Formula; Symmetry; Method; Remark; Result
TaNb2In intermetallic; P42/mmc; r²SCAN; -; net magnetic moment 0.00 μB/formula unit
sodium rhenium chloride (Na2ReCl6); P-31m; r2SCAN+rVV10; -; total moment μ_tot 0.00 μB per formula unit
AgF2; Fmm2; HSE06+D3; -; magnetic moment 0.00 μB per formula unit
FeCo2Mn2 intermetallic; I4/mmm; GGA-PBE; other calculations of this phase find no net moment; net moment 3.94 μB/formula unit
Ga4SnSb2Se; I-4; HSE; -; total magnetic moment 0.00 μB/formula unit
yttrium cobalt nickel silicide (Y2Co2NiSi); Cmcm; r²SCAN; -; magnetic moment 0.00 μB per formula unit
lithium palladium boride (Li2Pd3B); P4332; r²SCAN; -; net moment per formula unit 0.00 μB
TiTa2Rh3 intermetallic; Cmmm; r²SCAN; -; magnetic moment 0.17 μB/formula unit
Nb4Mn6SiGe; P-3m1; DFT-LDA; another spin order may be lower; net moment 5.32 μB/formula unit
barium titanium tungsten oxide (Ba2TiWO6); Fm-3m; r²SCAN; -; magnetic moment 0.42 μB/formula unit
alpha-W2YbKO8; -; r2SCAN+rVV10; in its own antiferromagnetic order; total spin moment 0.00 μB/formula unit
BiNbO4; P-1; r²SCAN; -; magnetic moment 0.00 μB/formula unit